compound; space group; system; method; remark; formation energy from the elements [eV atom⁻¹]; measured
K2PaCl6; C2/m; -; r2SCAN+rVV10; -; -2.33; -
MgCoSiO4; Pnma; -; r2SCAN+U; -; -2.61; -
BiHg3Se4Br; P63mc; -; r2SCAN+rVV10; -; -0.35; -
NiRh4Ir; Cmc21; -; r2SCAN; -; 0.03; -
Ca2RuPtO6; C2/m; -; HSE06; doubtful: it includes the strain energy of another functional's geometry; -1.80; -
Al3PAsSb; C2221; -; PBEsol; -; -0.35; -
CaNiCu2; R3m; -; r2SCAN; -; -0.06; -
NiHfSi2O7; C2; -; r2SCAN+U; -; -2.96; -
AgFe(CO3)2; R-3; -; r2SCAN+U; -; -1.39; -
HoGa3; P63/mmc; -; r2SCAN; -; -0.56; -
SrCdCu4O6; Pmm2; -; rMS-RPBEl; doubtful: it includes the strain energy of another functional's geometry; -0.85; -
C14H8O3; C2/c; -; r2SCAN+rVV10; -; -0.22; -
cubic TiS2; -; -; r2SCAN; -; -1.50; TiS2 (α, P-3m1): formation enthalpy = -97.3 kcal/mol (298 K)
ZrNiP; P63/mmc; -; PET-OMat-S (machine-learned potential); -; -1.17; -
NaAg4F7; P1; -; r2SCAN; -; -1.55; -
TlPmGeBr6; P312; -; r2SCAN+rVV10; -; -1.33; -
gamma-Na2ZrF6; -; -; PBE0; -; -3.54; -
ScSiNO2; Imma; -; SevenNet-l3i5 (machine-learned potential); -; -2.20; -
MgCd5S2Te4; P3m1; -; TM; -; -0.49; -
Mo2Pt3Ag3; Amm2; -; BLYP; doubtful: it includes the strain energy of another functional's geometry; 0.27; -
Ni2SnSb; P-6m2; -; TM; -; -0.37; -
TaNb3V; C2/m; -; r2SCAN; -; 0.02; -
Sc5Ni2Sb; I4/mcm; treated as non-magnetic; r2SCAN; -; -0.56; -
Cs5Au5HgBi4; P2/c; -; r2SCAN; -; -0.41; -